{"formula": "BaRh2Ga", "sg": "R-3m", "xc": "r2SCAN", "energy above the convex hull [meV per atom]": 48, "E_coh [eV/atom]": 4.45, "DOS at the Fermi level [per eV per atom]": 0.78, "γ_bare [mJ/(mol K²)]": 7.32, "theoretical density [g/cm^3]": 7.21}
{"formula": "GaAlO3", "sg": "R32", "xc": "r2SCAN", "V(300 K) [A^3/atom]": 9.17, "crystal density (300 K) [g/cm^3]": 5.24, "bulk modulus without zero-point or thermal effects [GPa]": 246, "bulk modulus B at 0 K [GPa]": 238, "bulk modulus B at 300 K [GPa]": 236, "heat capacity at constant pressure (T = 300 K) [J/(mol K)]": 87.5}
{"formula": "SrCu2Ge2", "sg": "I4/mmm", "xc": "r2SCAN", "energy above the convex hull [meV per atom]": 0.0, "E_coh [eV/atom]": 3.87, "DOS at the Fermi level [per eV per atom]": 0.31, "γ_bare [mJ/(mol K²)]": 3.60, "theoretical density [g/cm^3]": 6.49}
{"formula": "Ca2Pt8Si", "sg": "Amm2", "xc": "r2SCAN", "energy above the convex hull [meV per atom]": 32, "E_coh [eV/atom]": 5.71, "DOS at the Fermi level [per eV per atom]": 0.43, "γ_bare [mJ/(mol K²)]": 11.2, "theoretical density [g/cm^3]": 13.88, "formation enthalpy with spin-orbit coupling [eV/atom]": -0.743}